Simulation summary

| crystal | symmetry | functional | result |
|---|---|---|---|
| Sr₆IrPd | C2/m | r2SCAN+rVV10 | mean Bader charge (Sr) 0.87 e; mean Bader charge (Ir) -2.97 e; mean Bader charge (Pd) -2.28 e |
| Ti₂FePdPt₂Al₂ | P4̄m2 | r2SCAN meta-GGA | mean Bader charge (Ti) 1.51 e; mean Bader charge (Fe) -0.54 e; mean Bader charge (Pd) -1.15 e; mean Bader charge (Pt) -2.43 e; mean Bader charge (Al) 1.77 e |
| Zr₆TiSb₂ | P6̄2m | r2SCAN meta-GGA | mean Bader charge (Zr) 0.81 e; mean Bader charge (Ti) -1.14 e; mean Bader charge (Sb) -1.84 e |
| Y₃Si₃O₁₀F | P2₁/c | r2SCAN meta-GGA | mean Bader charge (Y) 2.33 e; mean Bader charge (Si) 3.32 e; mean Bader charge (O) -1.61 e; mean Bader charge (F) -0.82 e |
| Pt₂Ag₄Au₃ | P1̄ | r2SCAN meta-GGA | mean Bader charge (Pt) -0.28 e; mean Bader charge (Ag) 0.24 e; mean Bader charge (Au) -0.14 e |
| CaLaIr₄Ga₄ | P4/mmm | r2SCAN meta-GGA | mean Bader charge (Ca) 1.46 e; mean Bader charge (La) 1.66 e; mean Bader charge (Ir) -1.03 e; mean Bader charge (Ga) 0.24 e |
| Pd₂Pt₅Al | Pbam | r2SCAN meta-GGA | mean Bader charge (Pd) -0.07 e; mean Bader charge (Pt) -0.40 e; mean Bader charge (Al) 2.14 e |
| FeIn₂AlO₆ | R3 | r2SCAN+U | mean Bader charge (Fe) 1.93 e; mean Bader charge (In) 1.96 e; mean Bader charge (Al) 2.59 e; mean Bader charge (O) -1.41 e |
| Ba₁₂MgAu₅ | Immm | r2SCAN meta-GGA | mean Bader charge (Ba) 0.85 e; mean Bader charge (Mg) -1.62 e; mean Bader charge (Au) -1.61 e |
| C15H9Br3N2O4S | P-1 | r2SCAN+rVV10 | mean Bader charge (C) 0.18 e; mean Bader charge (H) 0.24 e; mean Bader charge (O) -1.30 e; mean Bader charge (N) -1.38 e; mean Bader charge (S) 3.21 e; mean Bader charge (Br) -0.04 e |
| Ni2Pd4Pt3 | C2/m | r2SCAN meta-GGA | mean Bader charge (Ni) 0.49 e; mean Bader charge (Pd) -0.01 e; mean Bader charge (Pt) -0.32 e |
| paraelectric hexagonal yttrium manganate | - | r2SCAN+U | mean Bader charge (Y) 2.26 e; mean Bader charge (Mn) 1.79 e; mean Bader charge (O) -1.35 e |
| Sc₂CuAs | P2₁/m | r2SCAN meta-GGA | mean Bader charge (Sc) 1.53 e; mean Bader charge (Cu) -1.38 e; mean Bader charge (As) -1.68 e |
| CsCuSbSe3 | P21/m | r2SCAN+rVV10 | mean Bader charge (Cs) 0.79 e; mean Bader charge (Cu) 0.41 e; mean Bader charge (Sb) 1.12 e; mean Bader charge (Se) -0.77 e |
| Ca₆PdBi₂ | P6̄2m | r2SCAN+rVV10 | mean Bader charge (Ca) 1.28 e; mean Bader charge (Pd) -3.23 e; mean Bader charge (Bi) -2.23 e |
| caesium silver iron chloride double perovskite | - | r2SCAN+U+rVV10 | mean Bader charge (Cs) 0.87 e; mean Bader charge (Ag) 0.69 e; mean Bader charge (Fe) 1.65 e; mean Bader charge (Cl) -0.68 e |